Zn2CdMgO4 [R3m]
functional: r2SCAN+D3(BJ)
unit cell volume (hexagonal axes): 304.8 Å³
number of atoms in the cell: 24
volume per atom: 12.70 Å³

MnBaCsO4 [Pnma]
functional: r2SCAN+U
cell volume V: 506.8 Å³
number of atoms in the cell: 28

NiZn2SeO6 [R3]
functional: r2SCAN+U
unit-cell volume (hexagonal axes, Z = 3): 295.2 Å³
volume per atom: 9.840 Å³

TiO2 (titanium dioxide) [P4_2/nmc]
functional: PBE
unit cell volume: 61.34 Å³
number of formula units Z: 2

C16H22Br6F2N2Sn [P-1]
functional: BEEF-vdW
unit-cell volume: 672.7 Å³
number of formula units Z: 1

Co3PtAl4 [R3]
functional: r2SCAN+rVV10
cell volume (hexagonal axes): 302.9 Å³
number of formula units Z: 3
volume per atom: 12.62 Å³

Sc2O [I4_1/amd]
functional: r2SCAN
unit cell volume: 186.1 Å³
number of atoms in the cell: 12

La2Be3As4 [P-6m2]
functional: PBE
unit-cell volume (9 atoms): 220.1 Å³

CuCrF6 [R-3]
functional: r2SCANh
conventional cell volume (hexagonal axes, 24 atoms): 263.5 Å³

C4H4FN3O [P2_1/c]
functional: HSE06+D3
unit cell volume: 489.7 Å³
number of atoms in the cell: 52

Au2Mn [I4/mmm]
functional: PET-OMat-S (machine-learned potential)
unit-cell volume: 101.3 Å³
number of atoms in the cell: 6

Al2Ga2Te3O3 [Cm]
functional: rVV10
unit cell volume: 425.0 Å³
number of atoms in the cell: 20

cubic scandium oxide
functional: r2SCAN, at 300 K with vibrations
volume of the conventional unit cell: 961.6 Å³
number of formula units Z: 16

ScPtSr2O6 [Fm-3m]
functional: r2SCAN
conventional cell volume: 512.4 Å³
number of atoms in the cell: 40
volume per atom: 12.81 Å³

IrBa6O2 [C2/m]
functional: r2SCAN
cell volume: 668.3 Å³
number of formula units Z: 2

AsNO [Cc]
functional: PBE0
volume of the unit cell (12 atoms): 181.8 Å³